Simulation summary

| Formula | Space group | Theory | Remark | Result |
|---|---|---|---|---|
| Ti₃N₂ | P3̄m1 | DFT-r2SCAN | - | cell volume V (Z = 1) 56.30 Å³ |
| Sn₂Au₂Sr | P1̄ | DFT-r2SCAN | - | unit cell volume (5 atoms) 127.5 Å³ |
| Na (sodium) | P6₃/mmc | DFT-r2SCAN | - | conventional cell volume 75.58 Å³; number of atoms in the cell 2 |
| Ag₃SbTe₃ | R3c | DFT-HSE06 | - | conventional cell volume (hexagonal axes, 42 atoms) 1245 Å³ |
| CuNb₅B₃ | Cmcm | DFT-r2SCAN | - | cell volume V 467.6 Å³; number of atoms in the cell 36; volume per atom 12.99 Å³ |
| HfTaMo2 | Fm-3m | DFT-PBEsol | - | cell volume 270.6 Å³; number of atoms in the cell 16 |
| FeS (iron(II) sulfide) | P6₃/mmc | DFT-PBEsol | - | unit cell volume (4 atoms) 47.36 Å³ |
| Fe3GaC | Pm-3m | MACE-MPA-0 (machine-learned potential) | - | unit cell volume 54.01 Å³; number of formula units Z 1 |
| GdLaO₂Te | P3m1 | MACE-MPA-0 (machine-learned potential) | - | unit cell volume 106.4 Å³; number of formula units Z 1; volume per atom 21.28 Å³ |
| CGe₃Si₈ | P3m1 | PET-OMAD-S (machine-learned potential) | - | conventional cell volume 226.5 Å³; number of formula units Z 1 |
| MgCa₃O₄ | Cmmm | DFT-r2SCAN | - | volume of the unit cell 203.4 Å³; number of atoms in the cell 16 |
| HfTiMoS6 | R3 | DFT (LDA) | doubtful | volume of the conventional unit cell (hexagonal axes) 477.4 Å³; number of formula units Z 3 |
| Sn₆Ag₃As | Pm | DFT-r2SCAN | - | conventional cell volume (Z = 8) 2278 Å³ |
| PtRh₃ | Pm3̄m | rev-vdW-DF2 | - | volume of the conventional unit cell (Z = 1) 57.38 Å³; volume per atom 14.35 Å³ |
| body-centered tetragonal carbon | - | DFT-PBE | - | unit cell volume (8 atoms) 49.07 Å³ |
| MnPS₄ | C2/m | r2SCAN+rVV10 | - | conventional cell volume 214.8 Å³; number of atoms in the cell 12; volume per atom 17.90 Å³ |
| TbCsS₂ | R3̄m | r2SCAN+rVV10 | - | unit cell volume (hexagonal axes, Z = 3) 345.8 Å³ |
| Au₂Pd₂Ti₃Zr₅ | Imm2 | r2SCAN+SOC | - | unit cell volume 458.2 Å³; number of atoms in the cell 24 |
| orthorhombic Ga2Se3 | Imm2 | vdW-DF-cx | - | conventional cell volume 245.7 Å³; number of formula units Z 2; volume per atom 24.57 Å³ |
| V₂Ti₃Si₃ | P6₃/mcm | DFT-PBE | - | cell volume 230.6 Å³; number of atoms in the cell 16 |
| Na₃K₃As₂PH₃ | R3 | DFT-HSE06 | - | volume of the unit cell (hexagonal axes, 36 atoms) 878.2 Å³; volume per atom 24.39 Å³ |
| Ti₄ON₃ | Pm3̄m | DFT-r2SCAN | - | unit-cell volume 76.00 Å³; number of atoms in the cell 8 |
| AuRuZrMg | P4mm | DFT-r2SCAN | - | cell volume V 70.28 Å³; number of atoms in the cell 4; volume per atom 17.57 Å³ |
| Pb₃Ni₄Si | P2₁/m | DFT-r2SCAN | - | volume of the conventional unit cell (16 atoms) 275.4 Å³ |